When cubic CuGaAl (F-43m) is calculated with r2SCAN, the width of the photon-energy interval showing hyperbolic behaviour is 0.00 eV, the chroma in the L*a*b* color space is 24, the lightness L* is 71, the a* (redness/greenness) is 6, the yellowness (b*) is -24 and the lowest plasma energy Ep over electric-field directions is 8.42 eV.